Simulation summary

C$_8$H$_3$BrO$_4$Zn in P2$_1$/c
functional: r2SCAN+rVV10
average Bader charge of Zn: 1.42 e
average Bader charge of H: 0.09 e
average Bader charge of C: 0.43 e
average Bader charge of O: -1.26 e
average Bader charge of Br: -0.04 e

Ba$_8$Fe$_8$O$_{21}$ in P1
functional: r2SCAN+U
average Bader charge of Ba: 1.57 e
average Bader charge of Fe: 1.80 e
average Bader charge of O: -1.29 e

K$_2$Tl$_3$InCl$_6$ in C2/m
functional: r2SCAN+rVV10
average Bader charge of K: 0.85 e
average Bader charge of Tl: 0.72 e
average Bader charge of In: 0.78 e
average Bader charge of Cl: -0.77 e

ScPtGa$_2$ in Cmcm
functional: DFT (r2SCAN)
average Bader charge of Sc: 1.62 e
average Bader charge of Pt: -1.74 e
average Bader charge of Ga: 0.06 e

LaPtTl in P-62m
functional: DFT (r2SCAN)
average Bader charge of La: 1.54 e
average Bader charge of Pt: -1.35 e
average Bader charge of Tl: -0.19 e

La$_5$Y$_3$P$_8$ in R$\bar{3}$m
functional: r2SCAN+rVV10
average Bader charge of La: 1.70 e
average Bader charge of Y: 1.87 e
average Bader charge of P: -1.76 e

Fr$_2$K$_4$Fe$_2$O$_5$ in C2/m
functional: r2SCAN+U
average Bader charge of Fr: 0.77 e
average Bader charge of K: 0.80 e
average Bader charge of Fe: 1.13 e
average Bader charge of O: -1.40 e

C$_{23}$H$_{28}$NO$_3$P in P1
functional: r2SCAN+rVV10
average Bader charge of P: 3.78 e
average Bader charge of O: -1.42 e
average Bader charge of N: -1.66 e

Ba2ZnGa3 in Cm
functional: DFT (r2SCAN)
average Bader charge of Ba: 1.13 e
average Bader charge of Zn: -0.40 e
average Bader charge of Ga: -0.62 e

Sr2ScAg3Sn4 in P-4m2
functional: DFT (r2SCAN)
average Bader charge of Sr: 1.42 e
average Bader charge of Sc: 1.49 e
average Bader charge of Ag: -0.61 e
average Bader charge of Sn: -0.63 e

NaAu$_2$F$_7$ in C2/c
functional: DFT (r2SCAN)
average Bader charge of Na: 0.92 e
average Bader charge of Au: 1.55 e
average Bader charge of F: -0.58 e

Ca$_2$ScNpN$_4$ in P2/m
functional: DFT (r2SCAN)
average Bader charge of Ca: 1.45 e
average Bader charge of Sc: 1.91 e
average Bader charge of Np: 2.16 e
average Bader charge of N: -1.74 e

LaMgPd$_2$Ga in I$\bar{4}$m2
functional: DFT (r2SCAN)
average Bader charge of La: 1.57 e
average Bader charge of Mg: 1.52 e
average Bader charge of Pd: -1.47 e
average Bader charge of Ga: -0.14 e

CrNbF6 in P-1
functional: r2SCAN+U
average Bader charge of Cr: 1.66 e
average Bader charge of Nb: 2.73 e
average Bader charge of F: -0.73 e

PdPtSe2 in P-4m2
functional: DFT (r2SCAN)
average Bader charge of Pd: 0.21 e
average Bader charge of Pt: 0.07 e
average Bader charge of Se: -0.14 e

Rb$_2$ZnCo$_3$F$_{12}$ in P$\bar{1}$
functional: r2SCAN+U
average Bader charge of Rb: 0.94 e
average Bader charge of Zn: 1.54 e
average Bader charge of Co: 1.86 e
average Bader charge of F: -0.75 e